First-principles data

Calculations on the Ga_La defect in amorphous La₂O₃ (mean value for the sites sampled) with HSE (remark: this method failed its lab check; a learned potential made the glass; the carrier often lies away from the defect) yield an E(+/0) - E_VBM of 0.78 eV and an E_CBM - E(+/0) of 4.00 eV.

With r²SCAN, we obtain for the Pb_Si defect in amorphous SiN₁.₃₃₃ (mean value for the sites sampled) (remark: the same calculation in HSE06 failed its lab check in oxides; a learned potential made the glass) an E(+/0) - E_VBM of -0.05 eV, an E(0/−) - E_VBM of 1.17 eV, an E(−/2−) - E_VBM of 1.18 eV and an E(0/2−) - E_VBM of 1.18 eV.

With r2SCAN with HSE06 band edges, we obtain for C vacancy in T2-MgAl2C2 (P-3m1) an E(−/2−) - E_VBM of 2.35 eV and an E_CBM - E(−/2−) of 0.15 eV.

Calculations on the Nb_Zr defect in ZrOTe (P4/nmm) with HSE yield an E(+/0) - E_VBM of 0.06 eV and an E_CBM - E(+/0) of 1.23 eV.

With r2SCAN with HSE06 band edges, we obtain for the N_O defect in antipolar orthorhombic ZrO₂ (8c position, (x, y, z) = (0.0, 0.02, 0.74)) (remark: further charges may be stable) an E(3+/2+) - E_VBM of 1.54 eV and an E_CBM - E(3+/2+) of 3.83 eV.

Calculations on the Zr_Sc–Vac_O pair in cubic Sc₂O₃ (Ia3̄) with HSE yield an E(3+/2+) - E_VBM of 3.01 eV, an E_CBM - E(3+/2+) of 2.69 eV, an E(2+/+) - E_VBM of 3.67 eV, an E_CBM - E(2+/+) of 2.02 eV, an E(+/0) - E_VBM of 4.88 eV and an E_CBM - E(+/0) of 0.82 eV.

With DD-RSH-CAM, we obtain for the Si_Al defect in GaAl₇N₈ (Cm) (4b site (0.25, 0.25, 0.5)) (remark: further charges may be stable) an E(+/0) - E_VBM of 5.99 eV and an E_CBM - E(+/0) of 0.06 eV.

Calculations on the Al_Zn defect in Zn₂SnO₄ (Cmmm) with r2SCAN with HSE06 band edges (remark: further charges may be stable) yield an E(+/0) - E_VBM of 2.47 eV and an E_CBM - E(+/0) of 0.01 eV.